Simulation summary

Compound  Space group  Functional  Cell volume [Å³]  Number of formula units Z  Volume per atom [Å³]
SnGe6Si  I-4  HSE06  381.4  2  23.84